Computed values

Q: What does r2SCAN+rVV10 give for BaHCl(001)/SnO$_2$(100)?
A: The work of separation is 0.389 J/m², the shortest distance across is 2.67 Å and the interface dipole is -0.693 eV.

Q: What does r2SCAN give for D019 GaTi$_3$(10$\bar{1}$0) in P6$_3$/mmc, No. 194 (outermost layer TiGa, subsurface 2 Ti)?
A: The work function is 4.1 eV.

Q: What does HSEsol give for ordered InTe$_{0.5}$Se$_{0.5}$ in P$\bar{6}$m2, No. 187?
A: The magnetic moment is 0.0 μB per atom.

Q: What does a dielectric-dependent hybrid with spin–orbit coupling give for β-Al0.75Ga1.25O3/β-Al1.5Ga0.5O3 on β-Al0.75Ga1.25O3(010) (remark: this method failed a lab check: barrier for holes)?
A: The hole barrier from the first layer into the second is 0.157 eV.

Task: estimate the r2SCAN result for AuCu$_6$Pt in P4/mmm, No. 123.
Answer: mean Bader charge (Pt) -0.70 e, mean Bader charge (Cu) 0.21 e and mean Bader charge (Au) -0.57 e

Task: estimate the r2SCAN result for hexagonal FeGe(10$\bar{1}$1) in P6/mmm, No. 191 (outermost layer a half layer of Fe, subsurface Ge).
Answer: outer atoms move out from slab middle (Fe) -0.18 Å

Q: What does r2SCAN give for Zr$_2$Ba$_3$O$_7$ in I4/mmm, No. 139?
A: The shear modulus is 70 GPa and the Young's modulus is 179 GPa.

Q: What does r2SCAN give for Al$_2$InAu$_2$ in P6$_3$/mmc, No. 194?
A: The quadrupole coupling size (Al) is 3.02 MHz and the highest NQR line (Al) is 0.907 MHz.